First-principles data

According to DFT-PBEsol, zinc-blende SiGe has a cell volume V of 171.6 Å³ and a number of formula units Z of 4. At the DFT-HSE06 level, Al$_2$Mo$_5$ (space group No. 166) shows a cell volume V (hexagonal axes, 21 atoms) of 322.1 Å³. At the DFT-r2SCAN level, RbZn$_4$P$_3$ (space group No. 123) shows a cell volume V of 165.0 Å³ and a number of atoms in the cell of 8. According to MACE-MPA-0+D3(BJ) (machine-learned potential), BaCaHf2O6 (space group P4/mmm) has a cell volume V of 141.0 Å³ and a number of formula units Z of 1. At the DFT-r2SCAN level, rock-salt CaSe (space group Fm-3m) shows a cell volume V of 209.9 Å³ and a number of formula units Z of 4. According to DFT-r2SCAN, Pa$_4$OsTe$_3$ (space group No. 229) has a cell volume V (16 atoms) of 407.4 Å³. At the PET-OMat-S (machine-learned potential) level, yttrium monoaluminate (YAlO$_3$) (space group No. 167) shows a cell volume V (hexagonal axes) of 310.7 Å³, a number of formula units Z of 6 and a volume per atom of 10.36 Å³. At the HSEsol level, CaMg3Se4 (space group Cm) shows a cell volume V of 444.7 Å³ and a number of formula units Z of 2. At the rev-vdW-DF2 level, NbReS$_2$Se$_2$ (space group No. 156) shows a cell volume V (Z = 1) of 118.4 Å³ and a volume per atom of 19.73 Å³. According to DFT-PBE, spinel cobalt ferrite has a cell volume V of 578.5 Å³, a number of formula units Z of 8 and a volume per atom of 10.33 Å³. At the DFT-PBE level, Be3B2O3N2 (space group Pmn21) shows a cell volume V of 130.8 Å³ and a number of formula units Z of 2. According to DFT-r2SCAN, Ta$_2$NbRu$_3$Ni$_3$Cu$_3$ (space group No. 2) has a cell volume V (Z = 1) of 158.2 Å³ and a volume per atom of 13.19 Å³.